Computed values

| compound | symmetry | theory | DOS at the Fermi level [per eV per atom] |
|---|---|---|---|
| yttrium nickel germanide (YNiGe3) | I4mm, No. 107 | DFT (r2SCAN) | 0.20 |
| Sc-Co-Ni-Zn compound ScCoNiZn | F-43m, No. 216 | DFT (r2SCAN) | 0.32 |
| Ba2Pd2Au15 | R-3m | DFT (r2SCAN) | 0.28 |
| chromium antimonide (Cr2Sb3) | C2/m, No. 12 | DFT (r2SCAN) | 0.35 |